Simulation summary

1. Hf6GaBi2 (space group P-62m, no. 189): DFT (LDA) density of states within about 0.4 eV of the Fermi level 0.421 states/eV per atom